compound	functional	remark	result
In2S3(001) deposited on SrTe(100)	r2SCAN+rVV10 with HSE06 band edges	-	ΔEv (film relative to the substrate) -1.46 eV; ΔEc (film relative to the substrate) -1.72 eV
RbHoSe2(10-14) deposited on RbTbSe2(10-14)	r2SCAN+rVV10 with HSE06 band edges	4f levels left out	ΔEv (film relative to the substrate) 0.0291 eV; ΔEc (film relative to the substrate) 0.0547 eV
ZnSnSb2(110) deposited on zinc-blende BN(110)	r2SCAN+rVV10 with HSE06 band edges	-	ΔEv (film relative to the substrate) 2.85 eV; ΔEc (film relative to the substrate) -2.58 eV
t-ZrO2(100) deposited on Mg2Ge(110)	r2SCAN+rVV10 with HSE06 band edges	-	ΔEv (film relative to the substrate) -4.61 eV; ΔEc (film relative to the substrate) 0.66 eV
hexagonal BN(0001) deposited on ZnTiO3(0001)	r2SCAN+rVV10 with HSE06 band edges	-	ΔEv (film relative to the substrate) -0.502 eV; ΔEc (film relative to the substrate) 0.254 eV
PbS(100) deposited on BP(110)	r2SCAN+rVV10 with HSE06 band edges	-	ΔEv (film relative to the substrate) 0.682 eV
P4/nmm SnO(001) on I4/mmm Ba2ZrO4(001)	r2SCAN+rVV10 with HSE06 band edges	-	ΔEv (film relative to the substrate) 0.745 eV; ΔEc (film relative to the substrate) -3.62 eV
LaYO3(100) deposited on LaScO3(001)	r2SCAN+rVV10 with HSE06 band edges	-	ΔEv (film relative to the substrate) 0.26 eV; ΔEc (film relative to the substrate) 0.77 eV
P63mc GaN(11-20) on F-43m ZnS(110), fit 2	r2SCAN+rVV10 with HSE06 band edges	-	ΔEv (film relative to the substrate) -0.564 eV; ΔEc (film relative to the substrate) -0.768 eV
BiO2(100) deposited on Rb2S3(010)	r2SCAN+rVV10 with HSE06 band edges	-	ΔEv (film relative to the substrate) -1.52 eV; ΔEc (film relative to the substrate) -1.61 eV
R-3m RbTbS2(10-14) on R3m BaTiO3(11-20)	r2SCAN+rVV10 with HSE06 band edges	4f levels left out	ΔEv (film relative to the substrate) 2.30 eV; ΔEc (film relative to the substrate) 1.76 eV
hexagonal MoS2(0001) deposited on PtF4(010), fit 2	r2SCAN+rVV10 with HSE06 band edges	-	ΔEv (film relative to the substrate) 2.33 eV; ΔEc (film relative to the substrate) 0.471 eV